First-principles data

Calculations on KRb3In4Pb2Sn2 [I4mm, #107] with r2SCAN yield an average volume per atom of 36.1 Å³/atom.